Computed values

[DFT (r2SCAN)] BaAlNbO5 (C2/c): Ba-site V_zz = 18.7 ×10²¹ V/m², asymmetry parameter η of the Ba EFG tensor = 0.30, size of the Ba NMR quadrupolar coupling C_Q = 107 MHz, max. NQR freq. (Ba) = 54.2 MHz, Al-site V_zz = -0.62 ×10²¹ V/m², asymmetry parameter η of the Al EFG tensor = 0.65
[PET-OMat-S (machine-learned potential)] Fe3Al5(110) surface (P4/mmm), 8.3 Å thick film: surface energy per unit area = 1.81 J/m^2
[a learned potential] glassy Al-Si-Ti-O (cation ratio Al:Si:Ti = 73:20:7): dens. = 2.845 g/cm³, total atomic number density = 82.345 atoms/nm³, average cation CN = 4.441
[DFT (r2SCAN)] La8CoRuPt2 (P2/m): per-atom electron population of the occupied La(5d) states = 2.1, centroid of the occupied La 5d PDOS (E_F = 0) = -1.73 eV, per-atom electron population of the occupied La(4f) states = 0.2, centroid of the occupied La 4f PDOS (E_F = 0) = -1.92 eV, per-atom electron population of the occupied Co(3d) states = 7.9, centroid of the occupied Co 3d PDOS (E_F = 0) = -1.69 eV
[DFT (r2SCAN)] YHf3Al8 (R3m): calculated E_gap with SO coupling = 0.00 eV
[r2SCAN + SOC] Hf2InC MAX phase (P63/mmc), holes (remark: The undoped crystal's own electrons and holes change the coefficient by 10 μV/K or more up to 10²¹ per cm³ at 300 K, up to 10²¹ at 600 K and up to 10²¹ at 900 K, and the second set's often at heavier doping and lower temperature too. Those values hang on the overlap, and on giving electrons and holes the same relaxation time. r2SCAN can close a real gap): peak relaxation-time-normalized power factor at 600 K = 0.98 ×10¹⁰ W/(m K² s), peak relaxation-time-normalized power factor at 900 K = 2.9 ×10¹⁰ W/(m K² s)
[DFT (r2SCAN)] Ba3Si4P6 (P2_1/m), at a temperature of 600 K: κ_L = 0.68 W/m-K, lattice thermal conductivity κ_l in the absence of isotopic disorder = 0.68 W/m-K, lattice thermal conductivity of a polycrystal with 100 nm grains = 0.59 W/m-K, lattice contribution to the thermal diffusivity = 0.41 mm²/s, constant-volume heat capacity = 1.64 MJ/(m³ K), heat-capacity-weighted anharmonic linewidth-to-frequency ratio in percent = 7.9
[DFT (r2SCAN)] Sc5ZrAl4 (P4/mmm) (remark: metallic, and in good metals electrons carry most of the heat): K/G = 1.80, speed of longitudinal sound waves = 6.30 km s⁻¹, S-wave velocity V_S = 3.56 km s⁻¹, average elastic wave velocity v_m = 3.96 km s⁻¹, θ_D = 433 K, κ_ph,min = 1.0 W/m-K
[DFT (r2SCAN)] HfNiAs (P-6m2): Hf-site V_zz = 1.33 ×10²¹ V/m², asymmetry parameter η of the Hf EFG tensor = 0.00, size of the Hf NMR quadrupolar coupling C_Q = 108 MHz, max. NQR freq. (Hf) = 23.2 MHz, Ni-site V_zz = -2.28 ×10²¹ V/m², asymmetry parameter η of the Ni EFG tensor = 0.00
[r2SCAN+rVV10] C6H8Ag2N4O6S (P-1): convex hull distance ΔE_hull = 294 meV atom⁻¹, atomisation energy per atom = 4.49 eV atom⁻¹, crystallographic density D_x = 2.89 g/cm³
[DFT (r2SCAN)] AgNO2 (Imm2): refractive index for light polarized along the a axis = 1.762, n_b = 2.274, n_c = 2.046
[DFT (r2SCAN)] BiNbO4(011) surface (P-1), top layer O, then O, O and Nb: outward shift δz of outer O atoms with respect to mid-slab = 0.47 Å
[r2SCAN and HSE06] perovskite CaTcO3: wavenumber ν̃ of the most intense IR line = 542 cm⁻¹, IR intensity of the most intense mode = 1356 km/mol, summed IR intensity ΣI_IR = 7459 km/mol, maximum polar LO phonon wavenumber = 771 cm⁻¹
[DFT (r2SCAN)] YIrPdSi2 (I-4m2): ε_1 at 633 nm = -4.3, imaginary part of the dielectric constant at a wavelength of 633 nm = 16
[DFT (r2SCAN)] Mg7Zn2Ga2 (C2/m): (ρλ)_max (worst transport axis) = 15.8 ×10⁻¹⁶ Ω m²
[r2SCAN50] InAl2BN4 (P-42m), at 5 GPa: calculated E_g = 6.40 eV
[DFT (r2SCAN)] Ru2RhGa3 (P4/mmm): DOS at the Fermi level = 0.60 per eV per atom
[r2SCAN+rVV10] Ta2CSeS (P321): sliding energy barrier = 0.16 meV/Å^2, energy barrier for interlayer sliding at the more resistant gap if two exist = 0.17 meV/Å^2
[DFT (r2SCAN)] La2Ir4As3P (P-4m2): ε″ (interband, 3 eV) = 14, ε″ (interband, 5 eV) = 11
[r2SCAN+rVV10 with HSE06 band edges] MoSi2N4/HfNI van der Waals heterostructure: CBM of MoSi2N4 relative to HfNI = 0.243 eV
[HSE06 + SOC] titanite-type CaAlSiO4F, n-type carriers: peak relaxation-time-normalized power factor at 300 K = 2.9 ×10¹⁰ W/(m K² s), peak relaxation-time-normalized power factor at 600 K = 8.0 ×10¹⁰ W/(m K² s), peak relaxation-time-normalized power factor at 900 K = 14 ×10¹⁰ W/(m K² s)
[r2SCAN+rVV10] Rb2SnTe5 (I4/mcm): mean atomic volume = 36.5 Å^3/atom
[DFT (r2SCAN)] Ti3GaN (Pm-3m): crystallographic density D_x = 5.51 g/cm³, formation energy with respect to competing phases = 111 meV atom⁻¹, atomisation energy per atom = 5.40 eV atom⁻¹, total DOS at the Fermi energy = 0.82 per eV per atom
[MS1] BeHgZnTe3 (Imm2) (remark: doubtful: it includes the strain energy of another functional's geometry): formation energy per atom = -0.34 eV atom⁻¹